Simulation summary

Sr<sub>2</sub>Pt<sub>3</sub>AgGa<sub>4</sub> [P-4m2]
functional: r²SCAN
energy above the hull (EAH): 8 meV atom⁻¹
cohesion energy: 4.28 eV per atom
electronic DOS g(E<sub>F</sub>): 0.48 per eV per atom
bare Sommerfeld coefficient: 11.4 mJ/(mol K²)
density: 9.43 g cm⁻³
formation energy with SOC: -0.779 eV per atom